Simulation summary

Zr3Te2 [#139] | optB86b-vdW | volume 25.1 Å³ per atom
Cs2ThW3O12 [R-3m] | DFT-r2SCAN | volume 16.9 Å³ per atom
Sc4BiSe2 [Cmcm] | DFT-r2SCAN (remark: metallic, and in good metals electrons carry most of the heat) | bulk over shear modulus 2.31 | longitudinal sound speed 4.64 km/s | transverse sound speed 2.43 km/s | mean sound speed 2.72 km/s | Debye temperature 286 K | minimum lattice thermal conductivity 0.66 W/(m K)
YIn2CrS6 [#146] | DFT-r2SCAN | elastic constant (C15) -3.4 GPa
NaPdPS4 [I4/mcm], electrons | HSE06+SOC | Seebeck coefficient at 900 K (doping 1e+18 per cm³) -688 μV/K | Seebeck coefficient at 900 K (doping 1e+19 per cm³) -489 μV/K | Seebeck coefficient at 900 K (doping 1e+20 per cm³) -294 μV/K | Seebeck coefficient at 900 K (doping 1e+21 per cm³) -113 μV/K
Lu2MnSe4 spinel | r²SCAN+rVV10 | band centre from the valence band top (filled shells, Se 4p) -2.24 eV
Cs3IO5 [#63], missing O atom (v(O)), at (x, y, z) = (0.19, 0.75, 0.25), Wyckoff 8g | r²SCAN with HSE06 band edges (remark: further charges may be stable) | zero phonon line (electron capture at charge +1) 2.44 eV | relaxation energy (electron capture at charge +1) 1.18 eV | mean phonon energy (electron capture at charge +1) 50 meV | lower bound on the Huang Rhys factor (electron capture at charge +1) 23.6 | classical barrier to nonradiative capture (electron capture at charge +1) 0.33 eV | emission peak if radiative (electron capture at charge +1) 1.25 eV
Y3ZnGa3Sn2 [#189] | DFT-r2SCAN | reflectance (450 nm) 60 % | reflectance (550 nm) 57 % | reflectance (633 nm) 58 % | reflectance (650 nm) 58 %